Calculated properties

Compound; Symmetry; Method; Field gradient Vzz (S) [×10²¹ V/m²]; Field gradient's asymmetry (S); Quadrupole coupling size (S) [MHz]; Highest NQR line (S) [MHz]
monoclinic Ag4SF2; P21/m; DFT-r2SCAN; 7.24; 0.98; 12.2; 6.98